At the r²SCAN level, B2 Mg3 O8 Pd1 (space group C2/m, monoclinic) (at a temperature of 600 K) shows a lattice thermal conductivity (a) of 5.8 W/(m K), a lattice thermal conductivity (b) of 17 W/(m K) and a lattice thermal conductivity (c) of 11 W/(m K).